Computed values

Within DFT-r2SCAN, orthorhombic CaYAgSSe<sub>2</sub> (space group Cmcm, no. 63) is found to have a mean electron mass of 0.72 electron masses.